Simulation summary

CuScO2 [R-3m], temperature: 300 by Boltzmann equation in PET-MAD, on a structure that the potential relaxed and DFT didn't -> mean lattice thermal conductivity at 300 K by the Boltzmann equation in a learned potential 23.93 W/(m K), lattice thermal conductivity in its best direction at 300 K by the Boltzmann equation in a learned potential 34.81 W/(m K), lattice thermal conductivity in its worst direction at 300 K by the Boltzmann equation in a learned potential 18.49 W/(m K), ratio of the best direction's lattice thermal conductivity to the worst's at 300 K by the Boltzmann equation in a learned potential 1.88, mean lattice thermal conductivity with one isotope of each element at 300 K by the Boltzmann equation in a learned potential 24.37 W/(m K), mean width of the phonons, as a share of their frequency, at 300 K by the Boltzmann equation in a learned potential 1.38 %
CuCdAl3Sb2Te3 [P1], temperature: 300 by Boltzmann equation in PET-MAD, on a structure that the potential relaxed and DFT didn't -> mean lattice thermal conductivity at 300 K by the Boltzmann equation in a learned potential 6.69 W/(m K), lattice thermal conductivity in its best direction at 300 K by the Boltzmann equation in a learned potential 7.03 W/(m K), lattice thermal conductivity in its worst direction at 300 K by the Boltzmann equation in a learned potential 6.36 W/(m K), ratio of the best direction's lattice thermal conductivity to the worst's at 300 K by the Boltzmann equation in a learned potential 1.11, mean lattice thermal conductivity with one isotope of each element at 300 K by the Boltzmann equation in a learned potential 6.79 W/(m K), mean width of the phonons, as a share of their frequency, at 300 K by the Boltzmann equation in a learned potential 1.23 %
Ag2PtO3 [Cm], temperature: 300 by Boltzmann equation in PET-MAD, on a structure that the potential relaxed and DFT didn't -> mean lattice thermal conductivity at 300 K by the Boltzmann equation in a learned potential 2.09 W/(m K), lattice thermal conductivity in its best direction at 300 K by the Boltzmann equation in a learned potential 2.57 W/(m K), lattice thermal conductivity in its worst direction at 300 K by the Boltzmann equation in a learned potential 1.72 W/(m K), ratio of the best direction's lattice thermal conductivity to the worst's at 300 K by the Boltzmann equation in a learned potential 1.49, mean lattice thermal conductivity with one isotope of each element at 300 K by the Boltzmann equation in a learned potential 2.10 W/(m K), mean width of the phonons, as a share of their frequency, at 300 K by the Boltzmann equation in a learned potential 2.68 %